Simulation summary

- LiRh in Pm-3m: r2SCAN bulk modulus 109 GPa
- VCr2Ga2 in C2/m: r2SCAN bulk modulus 105 GPa